{"compound": "Ti2In2N", "space_group": "No. 166", "method": "r2SCAN", "constant-volume heat capacity at 50 K [J/(mol K)]": 29.0, "constant-volume heat capacity at 100 K [J/(mol K)]": 62.5, "constant-volume heat capacity at 200 K [J/(mol K)]": 95.0, "constant-volume heat capacity at 298 K [J/(mol K)]": 108.0, "constant-volume heat capacity at 600 K [J/(mol K)]": 120.0, "constant-volume heat capacity at 1000 K [J/(mol K)]": 123.0}
{"compound": "NiZnSb", "space_group": "F-43m", "method": "r2SCAN", "constant-volume heat capacity at 50 K [J/(mol K)]": 24.3, "constant-volume heat capacity at 100 K [J/(mol K)]": 51.6, "constant-volume heat capacity at 200 K [J/(mol K)]": 67.5, "constant-volume heat capacity at 298 K [J/(mol K)]": 71.4, "constant-volume heat capacity at 600 K [J/(mol K)]": 74.1, "constant-volume heat capacity at 1000 K [J/(mol K)]": 74.4}
{"compound": "K5ScO4", "space_group": "No. 59", "method": "r2SCAN", "constant-volume heat capacity at 50 K [J/(mol K)]": 60, "constant-volume heat capacity at 100 K [J/(mol K)]": 132, "constant-volume heat capacity at 200 K [J/(mol K)]": 197, "constant-volume heat capacity at 298 K [J/(mol K)]": 221, "constant-volume heat capacity at 600 K [J/(mol K)]": 241, "constant-volume heat capacity at 1000 K [J/(mol K)]": 246}
{"compound": "GeAsS", "space_group": "Pnna", "method": "r2SCAN+rVV10", "constant-volume heat capacity at 50 K [J/(mol K)]": 20.1, "constant-volume heat capacity at 100 K [J/(mol K)]": 40.8, "constant-volume heat capacity at 200 K [J/(mol K)]": 60.9, "constant-volume heat capacity at 298 K [J/(mol K)]": 67.8, "constant-volume heat capacity at 600 K [J/(mol K)]": 72.9, "constant-volume heat capacity at 1000 K [J/(mol K)]": 74.1}
{"compound": "Pt2CdZn", "space_group": "P4/mmm", "method": "r2SCAN", "constant-volume heat capacity at 50 K [J/(mol K)]": 42.0, "constant-volume heat capacity at 100 K [J/(mol K)]": 75.6, "constant-volume heat capacity at 200 K [J/(mol K)]": 92.4, "constant-volume heat capacity at 298 K [J/(mol K)]": 96.4, "constant-volume heat capacity at 600 K [J/(mol K)]": 98.8, "constant-volume heat capacity at 1000 K [J/(mol K)]": 99.6}
{"compound": "Na4Al3Ge3O12Cl", "space_group": "P-43n", "method": "r2SCAN", "constant-volume heat capacity at 50 K [J/(mol K)]": 76, "constant-volume heat capacity at 100 K [J/(mol K)]": 193, "constant-volume heat capacity at 200 K [J/(mol K)]": 338, "constant-volume heat capacity at 298 K [J/(mol K)]": 419, "constant-volume heat capacity at 600 K [J/(mol K)]": 520, "constant-volume heat capacity at 1000 K [J/(mol K)]": 552}
{"compound": "Tl2Pt(CN)4", "space_group": "P21/c", "method": "r2SCAN", "constant-volume heat capacity at 50 K [J/(mol K)]": 90, "constant-volume heat capacity at 100 K [J/(mol K)]": 131, "constant-volume heat capacity at 200 K [J/(mol K)]": 183, "constant-volume heat capacity at 298 K [J/(mol K)]": 208, "constant-volume heat capacity at 600 K [J/(mol K)]": 236, "constant-volume heat capacity at 1000 K [J/(mol K)]": 253}
{"compound": "ordered Mg0.2Zn0.8O", "space_group": "No. 156", "method": "r2SCAN", "constant-volume heat capacity at 50 K [J/(mol K)]": 6.8, "constant-volume heat capacity at 100 K [J/(mol K)]": 16.6, "constant-volume heat capacity at 200 K [J/(mol K)]": 31.2, "constant-volume heat capacity at 298 K [J/(mol K)]": 39.0, "constant-volume heat capacity at 600 K [J/(mol K)]": 46.6, "constant-volume heat capacity at 1000 K [J/(mol K)]": 48.6}
{"compound": "La4Zr3O12", "space_group": "P-1", "method": "r2SCAN", "constant-volume heat capacity at 50 K [J/(mol K)]": 61, "constant-volume heat capacity at 100 K [J/(mol K)]": 169, "constant-volume heat capacity at 200 K [J/(mol K)]": 317, "constant-volume heat capacity at 298 K [J/(mol K)]": 386, "constant-volume heat capacity at 600 K [J/(mol K)]": 448, "constant-volume heat capacity at 1000 K [J/(mol K)]": 464}
{"compound": "rock salt aluminum nitride (AlN)", "method": "r2SCAN", "constant-volume heat capacity at 50 K [J/(mol K)]": 0.4, "constant-volume heat capacity at 100 K [J/(mol K)]": 5.0, "constant-volume heat capacity at 200 K [J/(mol K)]": 20.4, "constant-volume heat capacity at 298 K [J/(mol K)]": 31.4, "constant-volume heat capacity at 600 K [J/(mol K)]": 44.0, "constant-volume heat capacity at 1000 K [J/(mol K)]": 47.6, "expt.": "AlN (P63mc): heat capacity = 30.2 J/(mol K) (300 K, tabulated as constant-volume specific heat)"}
{"compound": "ordered InAs0.75P0.25", "space_group": "No. 25", "method": "r2SCAN+rVV10", "constant-volume heat capacity at 50 K [J/(mol K)]": 17.4, "constant-volume heat capacity at 100 K [J/(mol K)]": 32.0, "constant-volume heat capacity at 200 K [J/(mol K)]": 43.6, "constant-volume heat capacity at 298 K [J/(mol K)]": 46.8, "constant-volume heat capacity at 600 K [J/(mol K)]": 49.0, "constant-volume heat capacity at 1000 K [J/(mol K)]": 49.6}
{"compound": "CuMg5O6", "space_group": "No. 12", "method": "r2SCAN", "constant-volume heat capacity at 50 K [J/(mol K)]": 10, "constant-volume heat capacity at 100 K [J/(mol K)]": 61, "constant-volume heat capacity at 200 K [J/(mol K)]": 169, "constant-volume heat capacity at 298 K [J/(mol K)]": 226, "constant-volume heat capacity at 600 K [J/(mol K)]": 278, "constant-volume heat capacity at 1000 K [J/(mol K)]": 292}